Computed values

Crystal, Symmetry, System, Theory, Remark, Surface energy [J/m²]
tetragonal AgCuZnGeTe4 (102), I-4, -, r²SCAN, -, 0.33
ThCr2Si2-type LaCo2P2 (101), I4/mmm, P termination above Co, r²SCAN, -, 1.46
NaMgCl3, Pnma, (010) surface, r²SCAN, -, 0.28
cubic Mg-Ag-Sn compound MgAg2Sn (311), Fm-3m, -, r²SCAN, perhaps lowered by a distortion, 0.48
PrMn2Si2, I4/mmm, (103) surface, r²SCAN, -, 1.22
orthorhombic Nb-Ru-Ir compound Nb2RuIr3 (151), Cmmm, -, r²SCAN, -, 3.00
L10 CoNi (100), -, -, r²SCAN, -, 2.66
hexagonal Ni-Ir compound NiIr3 (0001), P6_3/mmc, -, r²SCAN, -, 2.26
rhombohedral Rh-Pt-Cu compound RhPtCu2 (11-20), R3m, t_film = 4.0 Å, SOGGA, doubtful: it includes the strain energy of another functional's geometry, 2.41
Sc4Ru5In, R-3m, (01-12) surface, r²SCAN, -, 1.78
orthorhombic strontium magnesium antimonide Sr2MgSb2 (110), Cmc2_1, t_film = 9.2 Å, r²SCAN, -, 0.83
Hf3Ge2As4, Pnma, (001) surface, r2SCAN+rVV10, -, 1.34
hexagonal Co-Rh-Pt compound Co6RhPt (20-21), P-6m2, -, r²SCAN, -, 2.29
orthorhombic bismuth manganese gallium oxide BiMnGaO5 (100), Pbam, BiO2 termination above GaO2, r2SCAN+U, -, 0.91
tetragonal lutetium arsenate (100), I4_1/amd, O termination above LuAsO2, r²SCAN, -, 0.74
tetragonal Fe-Co-Ga compound FeCo5Ga2 (001), I4/mmm, -, r²SCAN, -, 2.09